{"formula": "cubic CaTe(100) deposited on trigonal CaMg2As2(0001)", "xc": "r2SCAN+rVV10", "work of separation per unit area [J/m2]": 0.486, "shortest interfacial contact distance [Å]": 2.94, "interface dipole potential step ΔV [eV]": 0.0367}
{"formula": "orthorhombic SnLi2TeO6", "sg": "Pnn2", "xc": "r²SCAN", "highest longitudinal-optic (LO) polar mode frequency [cm^-1]": 785}
{"formula": "orthorhombic Ni2ZrHf", "sg": "Amm2", "xc": "r²SCAN", "worst-axis ρ0λ [×10⁻¹⁶ Ω m²]": 19.4}
{"formula": "orthorhombic Ni4Sc3P4", "sg": "Immm", "xc": "r²SCAN", "shortest Ni–P bond length [Å]": 2.24, "shortest Sc–P bond length [Å]": 2.68}
{"formula": "tetragonal AlCu3", "sg": "P4/mmm", "xc": "r²SCAN", "main component Vzz of the EFG tensor at Al [×10²¹ V/m²]": -0.05, "Al-site field-gradient asymmetry parameter": 0.00, "modulus of the aluminum nuclear quadrupole coupling e²Qq/h [MHz]": 0.188, "highest-frequency Al NQR line [MHz]": 0.056}
{"formula": "CsY(SeO3)Cl2", "sg": "P21/c", "xc": "r2SCAN+rVV10", "single-axis rms displacement u_rms (Cs, 0 K) [Å]": 0.054, "single-axis rms displacement u_rms (Y, 0 K) [Å]": 0.040, "single-axis rms displacement u_rms (Se, 0 K) [Å]": 0.042, "single-axis rms displacement u_rms (Cl, 0 K) [Å]": 0.070, "single-axis rms displacement u_rms (O, 0 K) [Å]": 0.067}
{"formula": "monoclinic CdAsCl", "sg": "P21/m", "xc": "r2SCAN+rVV10", "effective hole mass for density of states calculations [m_0]": 1.2, "Nv at 300 K [per cm³]": 3.3e+19, "energy separation between the two highest valence bands [eV]": 1.83}
{"formula": "monoclinic Cu3Rh2IrMg6", "sg": "C2/m", "case": "6 GPa", "xc": "r²SCAN", "distance from Mg to its farthest first-shell neighbor [Å]": 3.111, "relative volume variation [%]": -4.897}
{"formula": "tetragonal ZnAg2Y3", "sg": "P4/mmm", "xc": "r²SCAN", "stiffness coefficient c11 [GPa]": 105, "stiffness coefficient c12 [GPa]": 51.9, "stiffness coefficient c13 [GPa]": 52.8, "stiffness coefficient c33 [GPa]": 103, "stiffness coefficient c44 [GPa]": 37.8, "stiffness coefficient c66 [GPa]": 39.1}
{"formula": "tetragonal V3NbO10(102) surface", "sg": "P-4m2", "case": "outermost layer 2 O (out of NbO3), subsurface V (out of VO), O, VO (out of VO3) and 2 O, from the bulk band edges", "xc": "HSE", "surface electron affinity χ [eV]": 5.48}
{"formula": "FrK5F6", "sg": "C2/m", "xc": "r²SCAN", "effective mass of holes in a direction inclined at 2° to [10−1] [m_0]": 12, "effective mass of holes in a direction inclined at 2° to [101] [m_0]": 26}
{"formula": "NaLi3TiS4", "sg": "P-43m", "xc": "HSE", "computed minimum direct band gap [eV]": 4.00, "computed SOC-corrected band gap [eV]": 3.74}
{"formula": "PdNi3Ge2", "sg": "P4mm", "xc": "r²SCAN", "mean atomic volume [Å3/atom]": 12.9}
{"formula": "orthorhombic Zr2S3(311) surface", "sg": "Fddd", "xc": "r²SCAN", "E_surf [J/m2]": 0.71}
{"formula": "monoclinic ZrScLa2Sb4", "sg": "P2/m", "xc": "r2SCAN+rVV10", "mean atomic volume [Å3/atom]": 29.4}
{"formula": "tetragonal Zn2GeS4", "sg": "I-42m", "xc": "r²SCAN", "position of the strongest Raman peak [cm^-1]": 368, "area percentage of the strongest Raman peak": 41, "Raman efficiency of the strongest peak [×10⁻⁹ per cm per sr]": 810, "Raman scattering efficiency dS/dΩ summed over all modes [×10⁻⁹ per cm per sr]": 2000, "orientationally averaged clamped-ion permittivity": 5.45}